Calculated properties

| formula | space group | theory | total spin moment [μB/formula unit] |
|---|---|---|---|
| KO₂ | Immm | HSE06 | 0.00 |
| Mg₂MnMoO₆ | R3 | r²SCAN+U+rVV10 | 0.00 |
| Ca₂UMoO₆ | R3 | r²SCAN+U | 4.0 |
| Ni6Ga2C | Fm-3m | r2SCAN | 0.00 |
| NaLi₂Bi | Fm-3m | r2SCAN | 0.00 |
| Na₂NbSbO₆ | R3 | r2SCAN | 0.00 |
| W₂MnFe₃ | R-3m | r2SCAN | 0.00 |
| U2PtSb4 | P-4m2 | r²SCAN+rVV10 | 0.00 |